With r2SCAN, we obtain for the (010) facet of ZnBeO2 (Pna21) a specific surface energy of 1.29 J m⁻².
With r2SCAN, we obtain for the (112) facet of Ir2Pt6BeSi3 (P-4m2) a specific surface energy of 2.18 J m⁻².
With r2SCAN, we obtain for the (001) surface of Y3AsSe2 (Immm) a specific surface energy of 0.89 J m⁻².
Calculations on the (011) facet of double perovskite Y2NiRuO6 with r2SCAN yield a specific surface energy of 1.62 J m⁻².
Calculations on the (0001) facet of U2N2Se (P-3m1) (terminated by a half-occupied layer of Se over U) with r2SCAN yield a specific surface energy of 1.05 J m⁻².
With r2SCAN, we obtain for the (101) facet of V3Si2O8 (P21/c) a specific surface energy of 1.07 J m⁻².
With r2SCAN, we obtain for the (103) facet of Ti3ON (Imm2) a specific surface energy of 1.60 J m⁻².
With HSE06, we obtain for the (010) surface of YScInN3 (Pmmn) (9.4 Å film) a specific surface energy of 0.95 J m⁻².